Compound & Space group & System & Functional & Remark & Result & lab value \\
\hline
ordered W$_{0.25}$Mo$_{0.75}$S$_2$ & P-6m2 & - & r2SCAN + spin-orbit coupling & The undoped crystal's own electrons and holes change the coefficient by 10 μV/K or more up to 10¹⁸ per cm³ at 900 K, and the second set's often at heavier doping and lower temperature too. Those values hang on the gap, and on giving electrons and holes the same relaxation time. r2SCAN usually makes a gap too narrow & intrinsic electrical conductivity in the a direction divided by the relaxation time at 600 K 0.00078 ×10¹⁸ per Ω m s; intrinsic electrical conductivity in the a direction divided by the relaxation time at 900 K 0.033 ×10¹⁸ per Ω m s & - \\
Sr$_4$SbNTe & Cmcm & - & HSE06 + spin-orbit coupling & - & thermopower S (undoped, T = 600 K) -222 μV K⁻¹; thermopower S (undoped, T = 900 K) -169 μV K⁻¹ & - \\
tetragonal SrSnO3 & I4/mcm & -3.6% uniaxial strain along [110], other dimensions held & MACE-MPA-0 (machine-learned potential) & - & E$_{strained}$ − E$_{unstrained}$ 14.53 meV per atom; σ (uniaxial, tension positive) -9.918 GPa & - \\
LaOF & P4/nmm & - & r2SCAN+rVV10 & - & magnetic moment per atom 0.00 μB per atom & - \\
Ge$_5$As$_2$Te$_8$ & P-3m1 & neutral Ge vacancy (V$_{\mathrm{Ge}}$), 2d site at (1/3, 2/3, 0.74), Ge-rich limit & r2SCAN+rVV10 & Another defect let the crystal relax to a form that is 7 meV per atom lower, so the crystal is unstable at 0 K, and these numbers are for the undistorted form & E$_f$ -0.38 eV & - \\
PrFeGe$_3$ & I4mm & Fe_Ge–Ge_Fe double antisite, charge: 0 & DFT (r2SCAN) & - & energy cost of swapping two nearby atoms 1.49 eV & - \\
BiInO$_2$ & R-3m & - & DFT (r2SCAN) & - & G-modulus 42.2 GPa; Young's modulus (Y) 114 GPa; Poisson's ratio 0.35; volumetric mass density 8.80 g/cm^3; bulk modulus under hydrostatic loading 124 GPa; universal anisotropy index A^U 2.4 & - \\
monolayer WSi2N4 on Au(110) & - & - & r2SCAN+rVV10 & - & work of adhesion W$_{adh}$ for rigid separation 0.473 J/m2; monolayer–substrate separation 2.92 Å; contact work function 5.03 eV; ΔE$_{vac}$ on adding the sheet -0.866 eV & - \\
(21-31)-oriented Hf$_3$Nb$_2$Ga$_3$ surface & P6$_3$/mcm & - & DFT (r2SCAN) & - & vacuum work function 4.13 eV & - \\
(10-1)-oriented TlCaCd$_4$O(OH)$_6$F$_5$ surface & Pm & - & r2SCAN+rVV10 & - & surface formation energy 0.74 J/m2 & - \\
BaSr2CaAu & P4/mmm & - & DFT (r2SCAN) & - & density of states at the Fermi level with spin-orbit coupling 0.97 per eV per atom & - \\
Y$_5$MgAg$_6$ & Immm & - & DFT (r2SCAN) & - & reflectivity for light of wavelength 450 nm 39 %; reflectivity for light of wavelength 550 nm 42 %; reflectivity for light of wavelength 633 nm 53 %; reflectivity for light of wavelength 650 nm 57 % & - \\
SrAl$_2$H$_2$ & P-3m1 & - & DFT (r2SCAN) & - & centroid of the Sr-projected phonon DOS 97 cm^-1; centroid of the Al-projected phonon DOS 256 cm^-1; centroid of the H-projected phonon DOS 927 cm^-1 & - \\
zinc-blende InP & F-43m & O on P's site next to a vacancy of In & DFT (r2SCAN) & O_P–v_In can rearrange into a lower defect & lowest energy found at a separation of 4.9 Å relative to the nearest-neighbor pair (charge state -2) 1.19 eV & - \\
PdGeTe$_3$ & C2/m & - & r2SCAN+rVV10 & - & EFG V$_{zz}$ (Ge) -1.09 ×10²¹ V/m²; EFG asymmetry parameter η at the Ge site 0.03; Ge quadrupolar coupling magnitude 5.17 MHz; Ge NQR frequency ν$_{NQR}$ (highest line) 0.862 MHz & - \\
RbMgCoCl$_5$ & C2/c & - & r2SCAN+U+rVV10 & - & minimum cobalt–chlorine bond distance d$_{min}$ 2.28 Å; minimum magnesium–chlorine bond distance d$_{min}$ 2.39 Å; minimum rubidium–chlorine bond distance d$_{min}$ 3.17 Å & - \\
Bi$_2$Se$_2$S & R3m & - & HSE06 + spin-orbit coupling & - & intrinsic a-axis thermopower at 300 K -323 μV K⁻¹; intrinsic a-axis thermopower at 600 K -202 μV K⁻¹; intrinsic a-axis thermopower at 900 K -149 μV K⁻¹; Seebeck coefficient along c at zero doping and T = 600 K 110 μV K⁻¹; Seebeck coefficient along c at zero doping and T = 900 K 234 μV K⁻¹ & - \\
P63/mmc Co(0001) on P-3m1 BaMg2As2(10-11) & - & - & r2SCAN+rVV10 & - & shortest nearest-neighbor distance across the interface 2.57 Å; interfacial dipole 2.46 eV & - \\
Li2WO4 & Fd-3m & - & PBE0 & - & computed band gap 7.28 eV & Li2WO4 (R-3): optical gap = 3.5 eV (indirect allowed Tauc fit, UV-Vis Kubelka-Munk Tauc plot) \\
MoP$_4$O$_{12}$ & P-1 & - & r2SCAN+U & - & 11 component of the elastic stiffness tensor in Voigt notation 88.6 GPa; 12 component of the elastic stiffness tensor in Voigt notation 26.5 GPa; 13 component of the elastic stiffness tensor in Voigt notation 19.4 GPa; 22 component of the elastic stiffness tensor in Voigt notation 76.2 GPa; 23 component of the elastic stiffness tensor in Voigt notation 19.0 GPa; 33 component of the elastic stiffness tensor in Voigt notation 44.1 GPa & - \\
quadruple perovskite AgCu$_3$V$_4$O$_{12}$ & - & - & DFT (r2SCAN) & - & number of electrons in occupied 2p states per O atom 4.9; O 2p-band center vs. E$_F$ (occupied states) -4.60 eV & - \\
K8In11 & R-3c & - & DFT (r2SCAN) & - & ⟨q$_{Bader}$⟩(K) 0.74 e; ⟨q$_{Bader}$⟩(In) -0.54 e & - \\
(110)-oriented Mg$_4$Au$_3$Ga surface & P4/mmm & film thickness 6.9 Å & hybrid DFT (HSE06) & doubtful & electronic density of states near the Fermi level (within about 0.2 eV) 0.300 states/eV per atom & - \\
Sc$_6$Mg$_2$ON & Fm-3m & - & DFT (r2SCAN) & - & imaginary part of the dielectric constant due to interband transitions at 0.5 eV 24; imaginary part of the dielectric constant due to interband transitions at 0.75 eV 23; imaginary part of the dielectric constant due to interband transitions at 1 eV 19; imaginary part of the dielectric constant due to interband transitions at 1.25 eV 22; imaginary part of the dielectric constant due to interband transitions at 1.5 eV 20; imaginary part of the dielectric constant due to interband transitions at 2 eV 18 & - \\